{"compound": "tetragonal ZnMnSi₄O₁₀", "space_group": "P4/ncc, no. 130", "method": "r2SCAN+U", "magnetic moment per formula unit [μB]": 0.00}
{"compound": "CsLaCdTe3", "space_group": "Cmcm", "method": "r2SCAN meta-GGA", "net moment per formula unit [μB]": 0.00}
{"compound": "tetragonal Sr₂LaInS₄", "space_group": "P4/nmm, no. 129", "method": "r2SCAN meta-GGA", "net magnetic moment [μB per formula unit]": 0.00}
{"compound": "hexagonal Sc₃SeS₂", "space_group": "P6₃mc, no. 186", "method": "r2SCAN meta-GGA", "magnetic moment [μB per formula unit]": 0.00}
{"compound": "tetragonal CrMoO₆", "space_group": "P4/mmm, no. 123", "method": "DFT (PBE)", "remark": "doubtful", "net magnetic moment [μB/formula unit]": 0.34}
{"compound": "tetragonal ScZrCN", "space_group": "P4/nmm, no. 129", "method": "r2SCAN meta-GGA", "total magnetic moment [μB/formula unit]": 0.00}
{"compound": "orthorhombic nickel niobate (NiNb₂O₆)", "space_group": "Pbcn, no. 60", "method": "r2SCAN+U", "remark": "the magnetic order is undecided", "magnetic moment [μB/formula unit]": 2.00}
{"compound": "hexagonal Co₄PtNi", "space_group": "P6/mmm, no. 191", "method": "r2SCAN+rVV10", "magnetic moment [μB per formula unit]": 9.11}
{"compound": "tetragonal CaCo₇Si₃", "space_group": "I4/mmm, no. 139", "method": "r2SCAN meta-GGA", "remark": "the magnetic order is undecided", "total magnetic moment [μB/formula unit]": 0.43}
{"compound": "RuOsBe2Ge2", "space_group": "P4mm", "method": "r2SCAN meta-GGA", "magnetic moment [μB/formula unit]": 0.00}
{"compound": "rhombohedral Cu₃ScSe₃", "space_group": "R3̄, no. 148", "method": "r2SCAN+rVV10", "net magnetisation [μB per formula unit]": 0.00}
{"compound": "trigonal palladium trichloride (PdCl₃)", "space_group": "P3₁12, no. 151", "method": "r2SCAN+rVV10", "total magnetic moment [μB/formula unit]": 0.00}
{"compound": "monoclinic Nb₇O₁₇", "space_group": "C2/c, no. 15", "method": "r2SCAN meta-GGA", "remark": "the magnetic order is undecided", "net magnetisation [μB per formula unit]": 0.98}
{"compound": "tetragonal Ca₃AuTl", "space_group": "I4mm, no. 107", "method": "r2SCAN meta-GGA", "magnetic moment [μB/formula unit]": 0.00}
{"compound": "monoclinic BaThB₂C₂", "space_group": "C2/m, no. 12", "method": "r2SCAN meta-GGA", "total magnetization per formula unit [μB]": 0.00}
{"compound": "monoclinic AgZrCl₇", "space_group": "C2/m, no. 12", "method": "r2SCAN+rVV10", "magnetic moment per formula unit [μB]": 0.00}
{"compound": "cubic Ca₂ZrFeO₆", "space_group": "Fm3̄m, no. 225", "method": "DFT (PBE)", "remark": "doubtful; another spin order may be lower", "total magnetic moment per formula unit [μB]": 2.0}
{"compound": "tetragonal BaRh₂PbSb", "space_group": "I4mm, no. 107", "method": "r2SCAN meta-GGA", "magnetic moment [μB/formula unit]": 0.00}
{"compound": "L12-ordered Fe₃Au", "method": "DFT (PBEsol)", "remark": "doubtful", "net magnetic moment [μB/formula unit]": 7.86}
{"compound": "orthorhombic VCrB₄", "space_group": "Immm, no. 71", "method": "r2SCAN meta-GGA", "total spin moment [μB per formula unit]": 0.00}
{"compound": "hexagonal Ba₆AlSb₂", "space_group": "P6̄2m, no. 189", "method": "r2SCAN+rVV10", "magnetic moment [μB per formula unit]": 0.82}
{"compound": "cubic SrAcMnFeO₆", "space_group": "F4̄3m, no. 216", "method": "r2SCAN meta-GGA", "remark": "the magnetic order is undecided", "total magnetic moment [μB/formula unit]": 8.0}
{"compound": "PdIn", "space_group": "Pm-3m", "method": "r2SCAN+rVV10", "magnetic moment [μB per formula unit]": 0.00}
{"compound": "Sr2Ga", "space_group": "C2/m", "method": "r2SCAN+rVV10", "net magnetic moment [μB/formula unit]": 0.00}
{"compound": "tetragonal KCaP", "space_group": "P4/nmm, no. 129", "method": "r2SCAN+rVV10", "magnetic moment [μB per formula unit]": 0.00}
{"compound": "monoclinic Y₇CdF₂₃", "space_group": "Pm, no. 6", "method": "r2SCAN meta-GGA", "total magnetic moment [μB/formula unit]": 0.00}
{"compound": "YNiP", "space_group": "Pnma", "method": "DFT (PBE)", "total spin moment [μB/formula unit]": 0.00}
{"compound": "monoclinic Na₃U₂TaN₆", "space_group": "C2/m, no. 12", "method": "r2SCAN meta-GGA", "net magnetic moment [μB per formula unit]": 0.00}
{"compound": "hexagonal SrCuSb", "space_group": "P6₃/mmc, no. 194", "method": "r2SCAN meta-GGA", "net magnetisation [μB per formula unit]": 0.00}
{"compound": "CaMnAs", "space_group": "P4/nmm", "method": "HSE06+D3(BJ)", "total spin moment [μB/formula unit]": 4.00}
{"compound": "Pr2Te4O11", "space_group": "C2/c", "method": "HSE06 hybrid DFT", "remark": "4f moments left out", "net magnetisation [μB per formula unit]": 0.00}
{"compound": "tetragonal Cs₂AuF₆", "space_group": "I4/mmm, no. 139", "method": "r2SCAN meta-GGA", "magnetic moment [μB/formula unit]": 0.00}